[PBE] erbium molybdenum boride (ErMoB3) (P21/m, monoclinic) (remark: 4f moments left out): total magnetic moment = 0.00 μB/formula unit